Calculated properties

| Formula | Symmetry | Theory | Remark | B/G | Longitudinal speed of sound [km/s] | Shear sound velocity [km/s] | Debye sound velocity v_D [km/s] | θ_D [K] | Minimum phonon thermal conductivity [W/mK] |
|---|---|---|---|---|---|---|---|---|---|
| monoclinic La2ZnSn2 | C2/m | r²SCAN | metallic, and in good metals electrons carry most of the heat | 1.52 | 3.90 | 2.31 | 2.56 | 249 | 0.51 |
| SrGeO2S | Cmcm | r²SCAN | - | 2.17 | 4.97 | 2.66 | 2.97 | 338 | 0.84 |
| monoclinic Y6SbP3S2 | C2/m | r²SCAN | metallic, and in good metals electrons carry most of the heat | 1.48 | 5.82 | 3.47 | 3.84 | 399 | 0.86 |
| triclinic Cs(C2HO4)(C2H2O4)·2H2O | P-1 | r2SCAN+rVV10 | - | 2.37 | 3.76 | 1.96 | 2.19 | 299 | 0.90 |
| In3Te4 | P-43m | r2SCAN+rVV10 | metallic, and in good metals electrons carry most of the heat | 7.50 | 2.05 | 0.69 | 0.78 | 70 | 0.17 |
| rhombohedral Co3RuSb12 | R-3 | r²SCAN | metallic, and in good metals electrons carry most of the heat | 1.78 | 4.63 | 2.62 | 2.91 | 302 | 0.66 |
| monoclinic FeH2P3O10 | P2_1/c | r2SCAN+U | - | 1.22 | 5.04 | 3.15 | 3.47 | 456 | 1.2 |
| rhombohedral Sc4RhGa2Al | R-3m | r²SCAN | metallic, and in good metals electrons carry most of the heat | 2.38 | 5.42 | 2.81 | 3.15 | 355 | 0.88 |
| cubic Bi2MnSe4 (manganese bismuth selenide) | Fd-3m | r2SCAN+rVV10 | - | 3.55 | 3.43 | 1.55 | 1.75 | 170 | 0.39 |
| monoclinic La4SbTe2S | P2/m | r2SCAN+rVV10 | metallic, and in good metals electrons carry most of the heat | 1.91 | 4.16 | 2.31 | 2.57 | 241 | 0.49 |
| orthorhombic Sc8FeSn2 | Immm | r²SCAN | metallic, and in good metals electrons carry most of the heat | 1.70 | 5.21 | 3.00 | 3.33 | 354 | 0.79 |
| cubic LiTl2ScCl6 | Fm-3m | r2SCAN+rVV10 | - | 1.90 | 3.48 | 1.93 | 2.15 | 221 | 0.49 |